We ran r2SCAN+rVV10 on a cubic YB12(110)/tetragonal CdZnTe2(100) [zincblende (110)] junction (remark: this method failed a lab check: work of separation) and found that its work of separation is 1.13 J/m^2. When I4/mmm MoSi2(001) on C2/m In2Si2O7(010) is calculated with r2SCAN+rVV10 (remark: this method failed a lab check: work of separation), the work of separation is 2.33 J/m^2. We ran r2SCAN+rVV10 on a cubic TiCoSb(100)/tetragonal SnO(001) junction and found that its work of separation is 1.13 J/m^2, its closest atomic contact across the interface is 2.47 Å and its interface dipole potential is -0.02 eV. When P-43m Cu3NbSe4(110) on R-3m RbTbSe2(10-11) is calculated with r2SCAN+rVV10, the work of separation is 0.686 J/m^2, the closest atomic contact across the interface is 2.28 Å and the interface dipole potential is 1.72 eV. When P21/c Ba2TiO4(10-1) on F-43m NbRuSb(110) is calculated with r2SCAN+rVV10, the work of separation is 1.57 J/m^2, the closest atomic contact across the interface is 1.95 Å and the interface dipole potential is -2.26 eV. We ran r2SCAN+rVV10 on a FeB-type TiB(210)/hexagonal Co(10-10) junction and found that its work of separation is 4.92 J/m^2, its closest atomic contact across the interface is 1.96 Å and its Φ(TiB) − Φ(Co) is -0.548 eV. We ran r2SCAN+rVV10 on a rutile-type IrO2(100)/cubic AlAs(110) junction (remark: this method failed a lab check: work of separation) and found that its work of separation is 2.74 J/m^2. We ran r2SCAN+rVV10 on a rhombohedral Bi3Se4(0001)/orthorhombic PtO2(110) junction (remark: this method failed a lab check: work of separation) and found that its work of separation is 1.35 J/m^2. When an orthorhombic SrZnO2(001)/tetragonal MnF2(101) junction is calculated with r2SCAN+rVV10, the work of separation is 1.45 J/m^2, the closest atomic contact across the interface is 1.99 Å and the interface dipole potential is -0.671 eV. We ran r2SCAN+rVV10 on Rh(001) on Sr-ended SrHfO3(101) (orthorhombic perovskite structure) (remark: this method failed a lab check: a work of adhesion's change between two substrates) and found that its work of separation is 1.43 J/m^2, its work of adhesion (capped at twice the metal surface energy) is 1.43 J/m^2 and its θc is 122 °. We ran r2SCAN+rVV10 on a tetragonal Si3Ge(110) [diamond structure (100)]/cubic AgCl(100) junction and found that its work of separation is 1.35 J/m^2, its closest atomic contact across the interface is 2.15 Å and its interface dipole potential is -0.271 eV. When a tetragonal MgSiAs2(110)/chalcopyrite MgGeP2(110) junction is calculated with r2SCAN+rVV10, the work of separation is 1.81 J/m^2, the minimum atom–atom separation across the interface is 2.24 Å and the interface dipole energy is 0.02 eV.